Computed values

r²SCAN gives PrOs2B2 in No. 70 a single-axis rms displacement u_rms (Pr, 298 K) of 0.080 Å, a single-axis rms displacement u_rms (Os, 298 K) of 0.064 Å and a single-axis rms displacement u_rms (B, 298 K) of 0.081 Å. r2SCAN+rVV10 gives K4CdP2 in No. 166 a single-axis rms displacement u_rms (K, 298 K) of 0.176 Å, a single-axis rms displacement u_rms (Cd, 298 K) of 0.145 Å and a single-axis rms displacement u_rms (P, 298 K) of 0.145 Å. r²SCAN gives Sr2Bi2O5 in No. 14 a single-axis rms displacement u_rms (Sr, 298 K) of 0.101 Å, a single-axis rms displacement u_rms (Bi, 298 K) of 0.088 Å and a single-axis rms displacement u_rms (O, 298 K) of 0.113 Å. r2SCAN+U gives MnSO3 in No. 148 a single-axis rms displacement u_rms (Mn, 298 K) of 0.096 Å, a single-axis rms displacement u_rms (S, 298 K) of 0.087 Å and a single-axis rms displacement u_rms (O, 298 K) of 0.107 Å. r²SCAN gives SrRu2O8 in No. 148 a single-axis rms displacement u_rms (Sr, 298 K) of 0.130 Å, a single-axis rms displacement u_rms (Ru, 298 K) of 0.129 Å and a single-axis rms displacement u_rms (O, 298 K) of 0.168 Å. r²SCAN predicts that hexagonal close-packed Re has a single-axis rms displacement u_rms (Re, 298 K) of 0.053 Å. r²SCAN predicts that KNaGdTaO5 in No. 129 has a single-axis rms displacement u_rms (K, 298 K) of 0.161 Å, a single-axis rms displacement u_rms (Na, 298 K) of 0.092 Å, a single-axis rms displacement u_rms (Gd, 298 K) of 0.077 Å, a single-axis rms displacement u_rms (Ta, 298 K) of 0.069 Å and a single-axis rms displacement u_rms (O, 298 K) of 0.102 Å. r²SCAN gives BaZnO2 in No. 62 a single-axis rms displacement u_rms (Ba, 298 K) of 0.093 Å, a single-axis rms displacement u_rms (Zn, 298 K) of 0.096 Å and a single-axis rms displacement u_rms (O, 298 K) of 0.096 Å. r2SCAN+U gives BaYMn2O5 in P4/nmm a single-axis rms displacement u_rms (Ba, 298 K) of 0.088 Å, a single-axis rms displacement u_rms (Y, 298 K) of 0.069 Å, a single-axis rms displacement u_rms (Mn, 298 K) of 0.063 Å and a single-axis rms displacement u_rms (O, 298 K) of 0.091 Å. r2SCAN+rVV10 predicts that Cs2Sn2O3 in No. 62 has a single-axis rms displacement u_rms (Cs, 298 K) of 0.152 Å, a single-axis rms displacement u_rms (Sn, 298 K) of 0.122 Å and a single-axis rms displacement u_rms (O, 298 K) of 0.144 Å. r²SCAN predicts that γ′-Cu3Al has a single-axis rms displacement u_rms (Cu, 298 K) of 0.079 Å and a single-axis rms displacement u_rms (Al, 298 K) of 0.079 Å. r²SCAN predicts that gamma0-Li2ZnSiO4 has a single-axis rms displacement u_rms (Li, 298 K) of 0.105 Å, a single-axis rms displacement u_rms (Zn, 298 K) of 0.082 Å, a single-axis rms displacement u_rms (Si, 298 K) of 0.067 Å and a single-axis rms displacement u_rms (O, 298 K) of 0.084 Å.